Simulation summary

[PET-OMat-S (machine-learned potential)] monoclinic niobium zirconium telluride NbZr2Te6 [C2/m]: unit cell volume (18 atoms) = 554.7 Å³